Ba2CaIrO6 (space group No. 225) by r²SCAN → O2 release energy 4.06 eV per molecule, first-step weight loss due to O2 release 4.4 %